Simulation summary

Cu2GaAlO4 (P-3m1) | r2SCAN+U | magnetic moment: 0.00 μB/formula unit
orthorhombic Cu2SiO3 (Cmcm) | hybrid DFT (HSE06) | total magnetic moment per formula unit: 0.00 μB
tetragonal MoGeSi (P4/nmm) | DFT (r2SCAN) | total spin moment: 0.00 μB per formula unit
SOCl2 (P-1) | r2SCAN+rVV10 | magnetic moment: 0.00 μB/formula unit
rhombohedral CdAlSbS (R3m) | r2SCAN+rVV10 | magnetic moment: 0.00 μB per formula unit
monoclinic CaSnI4 (C2/m) | HSE06+D3 | total magnetic moment: 0.00 μB/formula unit
rhombohedral La4Pt2I (R-3m) | r2SCAN+rVV10 | net magnetic moment: 0.00 μB/formula unit
triclinic NiTiSi2O7 (P1) | r2SCAN+U (remark: the magnetic order is undecided) | magnetic moment: 0.00 μB/formula unit